Simulation summary

Ga2SiO4F2 (Pnma, no. 62)
functional: r²SCAN
remark: without LO-TO splitting
highest zone-center phonon frequency: 975 cm⁻¹

HgMn3Se3Te (P3m1, no. 156)
functional: GGA-PBEsol
remark: not the ground state; without LO-TO splitting
highest zone-center phonon frequency: 210 cm⁻¹

Ba2GaVO6 (Fm-3m, no. 225)
functional: PET-OMAD-S (machine-learned potential)
remark: without LO-TO splitting
highest zone-center phonon frequency: 712 cm⁻¹

IBr3 (P-1, no. 2)
functional: rVV10
remark: without LO-TO splitting
highest zone-center phonon frequency: 202 cm⁻¹

BaYCuSeS2 (Cmcm, no. 63)
functional: r²SCAN
remark: without LO-TO splitting
highest zone-center phonon frequency: 277 cm⁻¹

BaHSeBr (P63mc)
functional: HSE
remark: without LO-TO splitting
highest zone-center phonon frequency: 2465 cm⁻¹

Pb2YSbO6 (C2/m)
functional: r²SCAN
remark: has imaginary modes; without LO-TO splitting
highest zone-center phonon frequency: 737 cm⁻¹

Tm2OS2 (P2_1/c, no. 14)
functional: r²SCAN
remark: without LO-TO splitting
highest zone-center phonon frequency: 542 cm⁻¹

Ti3Au (P4/mmm, no. 123), (001) in-plane biaxial strain of +2%, no out-of-plane cell relaxation
functional: BEEF-vdW
remark: without LO-TO splitting
highest zone-center phonon frequency: 265 cm⁻¹

V4InAlC2 (P-6m2, no. 187)
functional: PET-OMat-S (machine-learned potential)
remark: without LO-TO splitting
highest zone-center phonon frequency: 677 cm⁻¹

Ba5Ag2F12 (C2/m, no. 12)
functional: r²SCAN
remark: has imaginary modes; without LO-TO splitting
highest zone-center phonon frequency: 357 cm⁻¹

CuGeAsSe (R3m, no. 160)
functional: r²SCAN
remark: without LO-TO splitting
highest zone-center phonon frequency: 287 cm⁻¹